DFT results

formula	space group	case	theory	remark	result	measured
HfNi₂Si₂	I4/mmm	at 20 GPa	HSE06	without LO-TO splitting	highest phonon wavenumber at q = 0 (without LO–TO splitting) 588 cm-1	-
Rb2UI4Br2	C2/m	-	HSE06	-	theoretical smallest valence-to-conduction band separation at the same k-point 2.60 eV	-
K₃Tm₃NpS₈	R3̄m	-	r2SCAN+rVV10	-	in-plane electron effective mass m*_ab 2.9 m_0	-
α-silver(II) fluoride	Pbca	-	r²SCAN	without LO-TO splitting	highest phonon wavenumber at q = 0 (without LO–TO splitting) 457 cm-1	-
Ca₂Y₂Pt₃	R3̄m	-	r²SCAN	-	elastic stiffness constant C11 121 GPa; elastic stiffness constant C12 58.1 GPa; elastic stiffness constant C13 52.2 GPa; elastic stiffness constant C33 88.2 GPa; elastic stiffness constant C44 38.4 GPa; elastic stiffness constant C14 8.9 GPa	-
Al₂In₂NPAs₂	Pmm2	-	revTPSS	-	theoretical E_gap 0.00 eV	-
FePdNi	P6̄m2	-	MACE-MPA-0 (machine-learned potential)	-	Hill-averaged shear modulus G_H 66.02 GPa; E_Hill 174.2 GPa; relative energy E_rel (reference: C2/m structure) 64.34 meV per atom; VRH Poisson's ratio 0.320; speed of sound (longitudinal, polycrystalline) 5.169 km s⁻¹; transverse sound velocity v_t of the polycrystalline aggregate 2.662 km s⁻¹	-
CaSrF2	R-3m	-	PET-MAD-S 1.6 (machine-learned potential)	-	lowest zone-centre optic mode frequency (negative when imaginary) 104.7 cm-1	-
ZrCu₄Al₈	Immm	-	r²SCAN	-	cell parameter a 5.046 Å; lattice parameter b 8.634 Å; unit-cell edge length c 8.634 Å	-
TbCr₂Si₂	I4/mmm	-	r²SCAN	-	interband part of Im ε(ω) at a photon energy of 3 eV 18; interband part of Im ε(ω) at a photon energy of 5 eV 7.4	-
Fe₆CoIr	Cmmm	-	r2SCAN with spin–orbit coupling	-	orbital moment of Co for c-axis magnetisation 0.064 μ_B	-
HfSnO4	P2/c	temperature: 300	HSE06	-	largest eigenvalue of the κ_l tensor at 300 K (HSE06 + BTE) 18.70 W/m-K; Tr(κ_L)/3 of the isotope-pure crystal at 300 K from the phonon Boltzmann equation with HSE06 16.55 W/m-K; relative contribution of four-phonon processes to the scattering of heat-carrying modes at 300 K, from the Boltzmann transport equation with HSE06 2.6 %; phonon MFP at 50% of cumulative κ_L at 300 K from the HSE06 Boltzmann transport equation 76.2 nm; HSE06 lattice thermal conductivity in the a direction at 300 K from the phonon BTE 17.35 W/m-K; lattice thermal conductivity along the b axis at 300 K from the Boltzmann transport equation with HSE06 13.29 W/m-K	-
Chevrel-phase EuMo₆Se₈	-	-	r²SCAN	-	ρ 7.04 g cm⁻³	-
Rb₂LiSbBr₆	Fm3̄m	-	r2SCAN+rVV10	-	highest NQR transition frequency for Br 91.5 MHz	-
BaSi2-type strontium digermanide	-	-	HSE06	-	theoretical E_gap 0.80 eV	-
MgTe (101̄0) [P6₃mc]/TlSbTe₂ (0001) [R3̄m]	-	-	r2SCAN+rVV10	-	W_sep 0.343 J m-2; shortest distance across the interface 2.99 Å; potential step due to the interface dipole 1.29 eV	-
La₃CuO₂S₃	Pnma	at 300 K	r²SCAN	-	κ_L along a 2.5 W/m-K; lattice thermal conductivity along [010] 4.4 W/m-K; κ_lat (c axis) 2.2 W/m-K	-
Ag₉Zn₂Ga	P4/mmm	-	HSE06	-	N(E) within ~0.4 eV of E_F 0.259 states/eV per atom	-
HfPdZn₂	F4̄3m	-	r²SCAN	-	Hf–Pd nearest-neighbor distance 2.74 Å; Hf–Zn nearest-neighbor distance 2.74 Å; Pd–Zn nearest-neighbor distance 2.74 Å	-
silver aluminum sulfide	P3m1	-	EV93	-	mean high-frequency relative permittivity 6.959; mean long-wavelength refractive index 2.638; birefringence n_∥ − n_⊥ relative to the optic axis 0.179	AgAlS2 (chalcopyrite, I-42d): refractive index 2.3
Ti2W2C3	R3m	neutral C vacancy (next to 6 W), 28-atom cell	r²SCAN	-	average nearest-neighbor outward relaxation at the defect site -0.105 Å; maximum displacement of a host atom from its unrelaxed position 0.156 Å	-
La₂MgRh₄Bi₃	P4̄m2	-	r²SCAN	-	ε′(633 nm) 4.6; dielectric loss factor ε″ at 633 nm wavelength 18	-
CsK₂NbO₄	I4̄2m	-	r2SCAN shifted to the HSE06 gap	-	refractive index extrapolated to infinite wavelength 1.70; high-frequency dielectric constant 2.88; n(589 nm) 1.72; long-wavelength Δn 0.008; double refraction for 589 nm light 0.009; V_d 41	-
BaIrGe₂	Cmcm	-	r²SCAN	-	per-atom electron population of the occupied Ge(4p) states 3.0; occupied Ge 4p band center relative to the Fermi level -3.20 eV	-